| compound | symmetry | system | theory | BEEF-vdW ensemble uncertainty in the O adsorption energy [eV] |
|---|---|---|---|---|
| Co₆Si₂B | P6̄2m, no. 189 | (112̄1) face | the study of adsorption in BEEF-vdW (on RPBE's structures) | 0.21 |